First-principles data

Crystal & Symmetry & Functional & Average distance from the V site to its 5 nearest neighbors [Å] \\
\hline
Mg2VN3 & C2/c & DFT (r2SCAN) & 1.933 \\